DFT results

CaCo₂PtO₆ (#65) by r2SCAN -> volume of the unit cell 204.0 Å³, number of atoms in the cell 20, volume per atom 10.20 Å³
Cr₂S₂BrCl (#25) by r2SCAN+rVV10 -> volume of the unit cell 126.4 Å³, number of formula units Z 1
K₂NiO₂ (#139) by r2SCAN+U -> volume of the unit cell 196.7 Å³, number of atoms in the cell 10, volume per atom 19.67 Å³
gold by WC -> volume of the unit cell (4 atoms) 69.68 Å³
GeSi3 (R3m) by MACE-MPA-0 (machine-learned potential) -> volume of the unit cell (hexagonal axes, 24 atoms) 505.8 Å³
K₂AgSb (#63) by SOGGA -> volume of the unit cell 525.6 Å³, number of atoms in the cell 16, volume per atom 32.85 Å³
Zn4TeS3 (P-43m) by PBE -> volume of the unit cell (8 atoms) 178.8 Å³, volume per atom 22.35 Å³
Ba₃Mn₂RuO₉ (#160) by r2SCAN+U -> volume of the unit cell (hexagonal axes) 602.6 Å³, number of formula units Z 3
face-centered cubic zinc by MACE-MPA-0 (machine-learned potential) -> volume of the unit cell (4 atoms) 60.13 Å³, volume per atom 15.03 Å³
Pb₃Cr₂O₈ (#15) by r2SCAN+U -> volume of the unit cell (Z = 4) 795.1 Å³
zirconium dialuminide (#191) by PBEsol -> volume of the unit cell 53.01 Å³, number of formula units Z 1
Zr2TaSi6 (C222) by r2SCAN -> volume of the unit cell (18 atoms) 284.1 Å³
Zn2STe (I-42d) by r2SCAN -> volume of the unit cell 379.2 Å³, number of formula units Z 4
hexagonal diamond tin (#194) by PBE -> volume of the unit cell (4 atoms) 146.2 Å³
AuCuIn₂O₂Se₂ (#115) by r2SCAN -> volume of the unit cell 136.4 Å³, number of atoms in the cell 8
KCaScF6 (P-6) by r2SCAN -> volume of the unit cell 109.7 Å³, number of atoms in the cell 9
bismuth thiophosphate (#73) by revPBE -> volume of the unit cell 2706 Å³, number of formula units Z 16, volume per atom 28.19 Å³
MgCoNi₃O₈ (#166) by PBEsol -> volume of the unit cell (hexagonal axes) 390.5 Å³, number of atoms in the cell 39, volume per atom 10.01 Å³
NaBe₂GaCl₆ (#15) by r2SCAN -> volume of the unit cell 906.8 Å³, number of formula units Z 4, volume per atom 22.67 Å³
CsNa₂VSe₄ (#121) by r2SCAN -> volume of the unit cell (Z = 2) 510.7 Å³
Ba₄CuFe₃O₁₂ (#229) by r2SCAN+U -> volume of the unit cell (40 atoms) 496.8 Å³
WGeSi (#12) by PET-OMAD-S (machine-learned potential) -> volume of the unit cell (12 atoms) 169.8 Å³
antiperovskite Mn₃PdN by PBE (remark: not the ground state) -> volume of the unit cell 63.63 Å³, number of formula units Z 1, volume per atom 12.73 Å³
CoNi₂Al₄ (#123) by r2SCAN -> volume of the unit cell (7 atoms) 91.56 Å³
galena (PbS) (Fm-3m) by r2SCAN+rVV10 -> volume of the unit cell (8 atoms) 209.8 Å³, volume per atom 26.22 Å³
KHgSb (#194) by PBEsol -> volume of the unit cell (6 atoms) 201.1 Å³
Ti₂Fe₂H (#51) by r2SCAN -> volume of the unit cell 113.1 Å³, number of atoms in the cell 10
WPt₃S₈ (#164) by rVV10 -> volume of the unit cell (12 atoms) 232.4 Å³, volume per atom 19.37 Å³
TlIn₂(BO₃)₃ (#165) by r2SCAN+rVV10 -> volume of the unit cell (Z = 2) 321.9 Å³
NbMoSe4 (P-3m1) by LDA -> volume of the unit cell (Z = 2) 241.9 Å³, volume per atom 20.16 Å³
ordered Sn₀.₅Si₀.₁Ge₀.₄ (#8) by PBEsol -> volume of the unit cell (20 atoms) 563.6 Å³
Hg₂In(BC₄N₄)₃(CN)₄ (#156) by HSE06+D3 -> volume of the unit cell 698.8 Å³, number of atoms in the cell 38, volume per atom 18.39 Å³